First-principles data

1. SrRh2Si2 in I4/mmm, (105) surface: DFT-r2SCAN surface energy 1.28 J/m²
2. Cs3TlZn2Br8 in P-3m1: r2SCAN+rVV10 energy above hull 49 meV/atom, cohesive energy 2.89 eV/atom, density 4.29 g/cm³, formation energy with spin-orbit coupling -1.452 eV/atom
3. rhombohedral SrBa4H10 in R-3m, rhombohedral: DFT-r2SCAN nearest neighbours (Sr–H) 2.52 Å, nearest neighbours (Ba–H) 2.72 Å
4. Co4CuIn in F-43m: DFT-PBEsol (remark: without LO-TO splitting) highest zone-center phonon frequency 385 cm⁻¹
5. LaAu2 in P6/mmm: DFT-r2SCAN bulk modulus 84 GPa
6. trigonal Pt2AgS3 in P-3m1, trigonal: DFT-r2SCAN formation energy -0.42 eV per atom
7. tetragonal Al4Ga3ZnBa2 in P-4m2, tetragonal, neutral aluminum-on-gallium antisite (Al_Ga) (4-fold site), pure-element reservoirs, 30-atom supercell: optPBE-vdW (remark: doubtful: it includes the strain energy of another functional's geometry) formation energy 0.19 eV
8. orthorhombic SiCl3At in Pmn21, orthorhombic: HSE06+BSE binding energy of the lowest direct exciton 2.430 eV
9. hexagonal Ni4HoB in P6/mmm, hexagonal: DFT-r2SCAN nearest neighbours (Ni–B) 2.02 Å, nearest neighbours (Ni–Ni) 2.46 Å, nearest neighbours (Ho–B) 2.84 Å, nearest neighbours (Ho–Ni) 2.84 Å
10. hexagonal AlMnSm3S7 in P63, hexagonal, temperature: 600 K: DFT-r2SCAN median free path (heat carriers) 23 nm, median speed (heat carriers) 2.5 km/s, median lifetime (heat carriers) 7.1 ps
11. triclinic V3MgO6 in P1, triclinic: r2SCAN+U and HSE06 strongest infrared line 480 cm-1, strongest infrared line's intensity 1168 km/mol, total infrared intensity 9076 km/mol, highest polar longitudinal frequency 776 cm-1
12. orthorhombic Cr6MgGe6 in Amm2, orthorhombic: DFT-r2SCAN net magnetic moment 0.00 μB per atom